{"compound": "P63/mmc tungsten diboride (10-12) on Fm-3m lead sulfide (100)", "method": "r2SCAN+rVV10 with HSE06 band edges", "remark": "this method failed a lab check: a barrier's change between two metals on one substrate", "hole barrier height [eV]": 0.584}
{"compound": "Zr3Mo on amorphous HfO2", "method": "r2SCAN with HSE06 band edges", "remark": "a learned potential made the glass; doubtful", "hole barrier height [eV]": 4.339}
{"compound": "crystalline IrPt on amorphous HfSiO4", "method": "r2SCAN with HSE06 band edges", "remark": "a learned potential made the glass; doubtful", "hole barrier height [eV]": 3.22}
{"compound": "hafnium oxide/largely disordered Tl3Ni interface, with 2 interfacial O atoms per nm²", "method": "r2SCAN with HSE06 band edges", "remark": "a learned potential made the glass; doubtful", "hole barrier height [eV]": 3.642}
{"compound": "zirconia/crystalline Ir3Pt interface", "method": "r2SCAN with HSE06 band edges", "remark": "a learned potential made the glass; doubtful", "hole barrier height [eV]": 2.928}
{"compound": "zirconia/crystalline Hf3WN4 interface", "method": "r2SCAN with HSE06 band edges", "remark": "a learned potential made the glass; doubtful", "hole barrier height [eV]": 3.581}
{"compound": "alumina/Be3Ru interface", "method": "r2SCAN with HSE06 band edges", "remark": "a learned potential made the glass; doubtful", "hole barrier height [eV]": 4.52}
{"compound": "silica/chromium interface", "method": "r2SCAN with HSE06 band edges", "remark": "a learned potential made the glass; doubtful", "hole barrier height [eV]": 5.182}